Computed values

## VCr2B4 (Immm)
MACE-MPA-0 (machine-learned potential) results
enthalpy of formation: -0.6 eV per atom

## YMgPtAg (F4̄3m)
r2SCAN results
color coordinate L*: 79
CIE a*: 5
color parameter b*: 26
metric chroma C*ab: 26

## Ta2Mn3Sn (P63/mmc)
r2SCAN results
remark: metallic, and in good metals electrons carry most of the heat
B/G: 1.43
longitudinal sound velocity: 4.79 km s⁻¹
transverse acoustic velocity: 2.88 km s⁻¹
mean sound speed: 3.19 km s⁻¹
TD: 378 K
amorphous limit of the lattice thermal conductivity: 0.93 W/(m·K)

## HoRhSn (P-62m)
r2SCAN results
total DOS at the Fermi energy calculated with SOC: 0.54 per eV per atom

## ordered Cs₀.₅K₀.₅HI₂ (I422), under 0.5 GPa
HSE06 results
lowest Γ-point phonon frequency excluding acoustic modes (imaginary reported as negative): 19.92 cm⁻¹

## RbZnBe₃F₉ (P6̄c2), V_F, Wyckoff position 12l (0.08, 0.42, 0.12)
HSE06 results
(+/0) donor level above the valence band: 6.42 eV
donor ionization energy (+/0): 2.38 eV
acceptor ionization energy (0/−): 6.48 eV
(0/−) acceptor level below the conduction band: 2.32 eV

## FeNiGe₄ (Cmmm)
HSE06 results
volume per atom: 17 Å³/atom

## La₃ONS₂ (C2/m), V_N, in the growth environment that most promotes this defect
r2SCAN with HSE06 band edges results
remark: further charges may be stable
formation energy for EF in the middle of the band gap: -0.50 eV